Calculated properties

r²SCAN+U run on Sr2LaMn2O7 in I4mm, No. 107 finished: magnetization M = 0.58 μB per atom